First-principles data

Ca3Fe2(SeO3)6 (R-3c) by r²SCAN+U → energy above hull 0.0 meV/atom, density 4.00 g/cm³
Eu2NiMnO6 (P21/c) by r²SCAN+U → energy above hull 0.0 meV/atom, density 7.66 g/cm³
NaInMo2O8 (P-1) by r²SCAN → energy above hull 0.0 meV/atom, cohesive energy 5.23 eV/atom, density 4.03 g/cm³
SrLa3Ni2O8 (Amm2) by r²SCAN+U → energy above hull 0.0 meV/atom, density 6.73 g/cm³
CsCeVS4 (P21/m) by r²SCAN+rVV10 → energy above hull 69 meV/atom, cohesive energy 4.86 eV/atom, density 3.80 g/cm³
C16H12ClN3S (P-1) by r²SCAN+rVV10 → energy above hull 285 meV/atom, cohesive energy 5.13 eV/atom, density 1.51 g/cm³
CsRhH4 (C2/c) by r²SCAN → energy above hull 47 meV/atom, cohesive energy 2.81 eV/atom, density 3.95 g/cm³
Ti3Sn2V(PO4)6 (R3) by r²SCAN+U → energy above hull 6 meV/atom, density 3.48 g/cm³, formation energy with spin-orbit coupling -2.618 eV/atom
C6H22Cl7N4Rh (C2/c) by r²SCAN+rVV10 → energy above hull 85 meV/atom, cohesive energy 3.78 eV/atom, density 1.98 g/cm³
Rb2SCl4 (I4/mmm) by r²SCAN+rVV10 → energy above hull 67 meV/atom, cohesive energy 2.83 eV/atom, density 2.61 g/cm³
C20H14F4I2N2O4 (P-1) by r²SCAN+rVV10 → energy above hull 341 meV/atom, cohesive energy 4.96 eV/atom, density 2.15 g/cm³, formation energy with spin-orbit coupling -0.304 eV/atom
Eu3V2O8 (C2) by r²SCAN → energy above hull 22 meV/atom, cohesive energy 6.08 eV/atom, density 6.43 g/cm³